Task: estimate the r²SCAN result for FeCu₄S₄ in #121 (at a pressure of 4.5 GPa).
Answer: volume strain εV -4.579 %